First-principles data

Na<sub>2</sub>O<sub>2</sub> (sodium oxide) (space group Immm, #71) by r²SCAN => unit cell volume (Z = 2) 103.3 Å³
intermetallic NbRhPd<sub>2</sub> (space group I4/mmm, #139) by r²SCAN => unit cell volume 120.2 Å³, number of formula units Z 2, volume per atom 15.02 Å³